## tetragonal TaSiAs (P4/nmm)
r2SCAN results
net magnetic moment: 0.00 μB/formula unit

## cubic Mg3Cr2Al18 (Fd-3m)
r2SCAN results
net magnetic moment: 2.88 μB/formula unit

## trigonal MoTe2 (P31m)
r2SCAN+D4 results
net magnetic moment: 0.00 μB/formula unit

## orthorhombic Mg5VN5 (Pbcm)
r2SCAN results
net magnetic moment: 0.00 μB/formula unit

## monoclinic Rb3Cd2As2F13 (C2/m)
r2SCAN results
net magnetic moment: 0.00 μB/formula unit

## trigonal V2MoTe2Se4 (P3m1)
r2SCAN+rVV10 results
net magnetic moment: 0.01 μB/formula unit

## NaInGe2O6 (C2/c)
HSE06 results
net magnetic moment: 0.00 μB/formula unit

## Ni3Zn5O8 (P3m1)
PBE+U results
remark: another spin order may be lower
net magnetic moment: 6.00 μB/formula unit